First-principles data

Formula & Symmetry & Theory & E_form [eV per atom] & measured \\
\hline
TiPt2S3Se3 & Cm & rev-vdW-DF2 & -0.68 & - \\
CoInTiTe3 & P21/m & r²SCAN+rVV10 & -0.44 & - \\
Sc4Os6AlSi & P-3m1 & r2SCAN meta-GGA & -0.52 & - \\
Al2In3P4Sb & R3m & r²SCAN+SOC & -0.40 & - \\
HfW2Fe9 & R-3m & r2SCAN meta-GGA & 0.07 & - \\
Ba8AsP3I4 & R-3m & r²SCAN+rVV10 & -1.72 & - \\
FeTiO3 & Cc & r²SCAN+U & -2.57 & FeTiO3 (R-3): formation enthalpy -1207.1 kJ/mol, or -2.5022 eV/atom (298 K) \\
Fe2PtAu & P4/mmm & r2SCAN meta-GGA & -0.12 & - \\